Computed values

La10Dy2Al3Sn in P4/mmm, No. 123 by r²SCAN -> spread of the superconducting gap over the Fermi surface in r2SCAN 31 %, coherence length without defects 12 nm, London penetration depth without defects in r2SCAN 104 nm, product of λ and the phonons' mean square energy in r2SCAN 111 meV², logarithmic mean energy of the phonons that couple in r2SCAN 6.5 meV